Simulation summary

compound & symmetry & case & method & remark & result \\
\hline
lithium cerium sulfide Li2CeS3 & C2/m & - & DFT-r2SCAN & - & ΔE_hull 18 meV per atom; E_coh per atom 4.43 eV/atom; mass density 3.41 g/cm^3 \\
intermetallic ZrSc2Pt3Zn3 & Amm2 & - & vdW-DF3-opt1 & doubtful: it includes the strain energy of another functional's geometry & enthalpy of formation -0.90 eV/atom \\
thallium magnesium beryllium sulfide Tl2Mg15Be15S32 & P2 & spin polarization neglected & r2SCANh & - & cell volume per atom 18.8 Å3/atom \\
La4BiSe2S & Imma & - & r2SCAN+rVV10 & - & reflectance (λ = 450 nm) 27 %; reflectance (λ = 550 nm) 24 %; reflectance (λ = 633 nm) 18 %; reflectance (λ = 650 nm) 17 % \\
Cd2CaSr2Sb2F4 & I4/mmm & - & HSE06 with spin-orbit coupling where it matters, averaged at 300 K, over all directions & - & average effective mass of holes with the HSE06 hybrid functional 0.35 m0 \\
Fe15Ir & Pm-3m & - & DFT-r2SCAN & - & iron phonon band centre 218 cm-1; iridium phonon band centre 141 cm-1 \\
FeNi4Pt & C2/m & - & DFT-r2SCAN & - & Vzz(Fe) 1.08 ×10²¹ V/m²; EFG asymmetry (Fe) 0.40 \\
C20H16Br2 & P-1 & biaxial ε∥ = +1.6%, (001) plane & r2SCAN+rVV10 & - & strain energy 0.267 meV per atom; mean biaxial stress (tension positive) 0.280 GPa \\